Simulation summary

LiAuO2 (C2/m) / r2SCAN+rVV10 / cell volume V 88.16 Å³ / number of formula units Z 2